crystal & symmetry & functional & net spin moment [μ_B/atom] \\
\hline
chromium(II) orthosilicate & Fddd & DFT-HSE06 & 0.00 \\
Ca2 Cu1 I2 O2 & P4/mnc & r2SCAN+U+rVV10 & 0.00 \\